B1 Se1 (space group P2/m, no. 10)
functional: the learned potential PET-MAD, at its own relaxed structure and not DFT's
MLIP-relaxed volume: 17.46 Å³ per atom
MLIP formation energy (MLIP-relaxed structures): -0.219 eV/atom
ML-potential decomposition energy (negative if stable, all structures relaxed with the same potential): 14 meV/atom